First-principles data

When electrons in Al2SbAs (P-4m2) is calculated with PBEsol on HSE06 bands, the m*_cond ∥ a at room temperature is 0.21 m0 and the conductivity effective mass along the c axis at room temperature is 0.25 m0.